{"compound": "Si2CGe", "space_group": "P63mc", "method": "PET-OMat-S (machine-learned potential)", "volume of the conventional unit cell [Å³]": 122.7, "number of formula units Z": 2}
{"compound": "Ta4NbW", "space_group": "C2/m", "method": "PET-MAD-S 1.6 (machine-learned potential)", "volume of the conventional unit cell [Å³]": 212.7, "number of formula units Z": 2, "volume per atom [Å³]": 17.73}
{"compound": "LiZn2BO4", "space_group": "I-42m", "method": "r²SCAN", "volume of the conventional unit cell [Å³]": 152.0, "number of formula units Z": 2}
{"compound": "U4Sb4Bi3As", "space_group": "I-42m", "method": "PET-OMat-S (machine-learned potential)", "volume of the conventional unit cell (24 atoms) [Å³]": 661.2}
{"compound": "AcC2", "space_group": "I4/mmm", "method": "r²SCAN", "volume of the conventional unit cell (Z = 2) [Å³]": 114.2, "volume per atom [Å³]": 19.03}
{"compound": "NiOs2Ir2", "space_group": "I4/mmm", "method": "r²SCAN", "volume of the conventional unit cell [Å³]": 134.8, "number of formula units Z": 2}
{"compound": "AuHf30SbC15TeBr28", "space_group": "Cm", "method": "r²SCAN", "volume of the conventional unit cell (152 atoms) [Å³]": 3622}
{"compound": "Ti2NbSiGe5", "space_group": "C2", "method": "GGA-PBEsol", "volume of the conventional unit cell (18 atoms) [Å³]": 275.8}
{"compound": "hexagonal InN", "method": "rSCAN", "volume of the conventional unit cell [Å³]": 62.33, "number of formula units Z": 2}
{"compound": "FeC2N2S2", "space_group": "P-1", "method": "rVV10", "volume of the conventional unit cell [Å³]": 109.4, "number of atoms in the cell": 7}
{"compound": "BiCu2O4", "space_group": "I41/a", "method": "r²SCAN", "volume of the conventional unit cell [Å³]": 324.5, "number of formula units Z": 4, "volume per atom [Å³]": 11.59}
{"compound": "ordered Ga0.2Al0.8P0.8As0.2", "space_group": "Cm", "method": "r²SCAN", "volume of the conventional unit cell (20 atoms) [Å³]": 417.8}
{"compound": "In2SbBi", "space_group": "I-42d", "method": "GGA-PBEsol", "volume of the conventional unit cell (16 atoms) [Å³]": 579.7}
{"compound": "BaSbO3", "space_group": "R-3", "method": "GGA-PBEsol", "volume of the conventional unit cell (hexagonal axes, Z = 6) [Å³]": 452.8, "volume per atom [Å³]": 15.09}
{"compound": "BaAg6Cl12", "space_group": "R-3", "method": "r2SCAN+rVV10", "volume of the conventional unit cell (hexagonal axes, 57 atoms) [Å³]": 1349}
{"compound": "Sr2YCu2NbO8", "space_group": "P4/mmm", "method": "r2SCAN+U", "volume of the conventional unit cell (Z = 1) [Å³]": 175.3}
{"compound": "Ti4NbC4", "space_group": "I4/m", "method": "r²SCAN", "volume of the conventional unit cell [Å³]": 206.8, "number of atoms in the cell": 18}
{"compound": "Zn6S2Te3Se", "space_group": "Cm", "method": "GGA-PBEsol", "volume of the conventional unit cell [Å³]": 575.8, "number of formula units Z": 2, "volume per atom [Å³]": 23.99}
{"compound": "Ba2BiNbO6", "space_group": "Amm2", "method": "r²SCAN", "volume of the conventional unit cell [Å³]": 338.5, "number of formula units Z": 2}
{"compound": "Pt4In", "space_group": "I4/m", "method": "r²SCAN", "volume of the conventional unit cell (Z = 2) [Å³]": 161.0}
{"compound": "Cd5STe4", "space_group": "R3m", "method": "PET-MAD-S 1.6 (machine-learned potential)", "volume of the conventional unit cell (hexagonal axes) [Å³]": 993.2, "number of formula units Z": 3}
{"compound": "LiZn5Ti12O30", "space_group": "Cm", "method": "r²SCAN", "volume of the conventional unit cell (Z = 2) [Å³]": 1099}
{"compound": "Au2PbP2", "space_group": "Cmcm", "method": "GGA-PBE", "volume of the conventional unit cell [Å³]": 436.1, "number of atoms in the cell": 20, "volume per atom [Å³]": 21.81}
{"compound": "Ru2GaAs", "space_group": "P4/mmm", "method": "r²SCAN", "volume of the conventional unit cell (Z = 1) [Å³]": 54.84}
{"compound": "SrIn6Sn4", "space_group": "P-6m2", "method": "r²SCAN", "volume of the conventional unit cell (11 atoms) [Å³]": 320.4}
{"compound": "CaCl2-type PtO2", "method": "r²SCAN", "volume of the conventional unit cell [Å³]": 64.32, "number of atoms in the cell": 6, "volume per atom [Å³]": 10.72}
{"compound": "SnH3Br", "space_group": "Pmn21", "method": "r2SCAN+D3(BJ)", "volume of the conventional unit cell [Å³]": 189.5, "number of atoms in the cell": 10, "volume per atom [Å³]": 18.95}
{"compound": "YPd2Al3", "space_group": "P6/mmm", "method": "r2SCAN-L", "volume of the conventional unit cell [Å³]": 104.8, "number of formula units Z": 1, "volume per atom [Å³]": 17.46}
{"compound": "Ca2Fe(BO3)2", "space_group": "C2/m", "method": "r2SCAN+U", "volume of the conventional unit cell (22 atoms) [Å³]": 232.8, "volume per atom [Å³]": 10.58}
{"compound": "KNa2CaFe2(PO4)3", "space_group": "C2/c", "method": "r2SCAN+U", "volume of the conventional unit cell (84 atoms) [Å³]": 1035}
{"compound": "Sc2Fe3Si3", "space_group": "Cmmm", "method": "r²SCAN", "volume of the conventional unit cell (48 atoms) [Å³]": 710.4}
{"compound": "Sn2Se3", "space_group": "R-3m", "method": "vdW-DF-cx", "volume of the conventional unit cell (hexagonal axes) [Å³]": 381.1, "number of formula units Z": 3, "volume per atom [Å³]": 25.41}